DFT results

When TlVI4 (thallium vanadium iodide) (#2) is calculated with r²SCAN+U+rVV10, the electron effective mass m* is 1.30 m_0.